DFT results

Compound  Symmetry  Functional  Width of the hyperbolic region [eV]  Mean ε2 over 800–2500 nm (interband only, no Drude term)
Ta<sub>4</sub>Nb  I4/m  r2SCAN  0.00  13